First-principles data

CsSr₂Br₅ (space group No. 71) / r2SCAN+rVV10 / E above hull: 28 meV per atom / atomisation energy per atom: 3.84 eV per atom / calculated density: 4.14 g/cm3
Tb₃Co₁₁B₄ (space group No. 191) / r²SCAN / E above hull: 41 meV per atom / calculated density: 9.14 g/cm3 / net magnetic moment excluding 4f moments: 10.32 μB per formula unit
CsCeMnTe₃ (space group No. 63) / r2SCAN+rVV10 / E above hull: 0.0 meV per atom / atomisation energy per atom: 4.02 eV per atom / calculated density: 5.14 g/cm3 / formation energy with SOC: -1.325 eV per atom
C₁₁H₈ClN₃O (space group No. 2) / r2SCAN+rVV10 / E above hull: 288 meV per atom / atomisation energy per atom: 5.16 eV per atom / calculated density: 1.60 g/cm3
CaTeF6 (space group Fm-3m) / r²SCAN / E above hull: 105 meV per atom / atomisation energy per atom: 4.08 eV per atom / calculated density: 2.88 g/cm3 / formation energy with SOC: -2.870 eV per atom
Fr₂RbF₃ (space group No. 71) / r²SCAN / E above hull: 12 meV per atom / calculated density: 6.04 g/cm3 / formation energy with SOC: -2.788 eV per atom
LiCoBO₃ (space group No. 2) / r2SCAN+U / E above hull: 0.0 meV per atom / calculated density: 3.55 g/cm3
Ag₂ScCl₅ (space group No. 63) / r2SCAN+rVV10 / E above hull: 78 meV per atom / atomisation energy per atom: 3.65 eV per atom / calculated density: 3.46 g/cm3
C₉H₅NO₃ (space group No. 60) / r2SCAN+rVV10 / E above hull: 370 meV per atom / atomisation energy per atom: 5.41 eV per atom / calculated density: 1.57 g/cm3
FrZnCmTe₃ (space group No. 63) / r2SCAN+rVV10 / E above hull: 0.0 meV per atom / calculated density: 6.82 g/cm3 / net magnetisation: 0.00 μB per formula unit / formation energy with SOC: -1.214 eV per atom
Bi₆FeNb₃O₁₈ (space group No. 1) / r2SCAN+U / E above hull: 0.0 meV per atom / calculated density: 8.12 g/cm3 / formation energy with SOC: -1.968 eV per atom
Na2SrUF8 (space group I-4m2) / r2SCAN+U / E above hull: 14 meV per atom / calculated density: 5.00 g/cm3